Task: estimate the r²SCAN with HSE06 band edges result for nitrogen on the gallium site (NGa) in ordered Ga$_{0.25}$Al$_{0.75}$N [No. 6].
Answer: no. of unpaired e⁻ (charge +2) 0.00, no. of unpaired e⁻ (charge +1) 1, no. of unpaired e⁻ (charge 0) 0.00, no. of unpaired e⁻ (charge -1) 1, no. of unpaired e⁻ (charge -2) 0.00 and no. of unpaired e⁻ (charge -3) 1